Task: estimate the r2SCAN meta-GGA result for the (001) surface of BaMg2Ge2 (I4/mmm) (ending in half a plane of Ba over Ge).
Answer: displacement of surface barium atoms away from the middle of the slab -0.09 Å